Calculated properties

- SO4Br2 (space group Fdd2): r2SCAN+rVV10 principal component of the electric field gradient at the bromine nucleus 147.83 10²¹ V/m², asymmetry parameter of the electric field gradient at the bromine site 0.03, NQR transition frequency ν(⁷⁹Br) 551.8 MHz, ⁷⁹Br nuclear quadrupole coupling constant 1103.5 MHz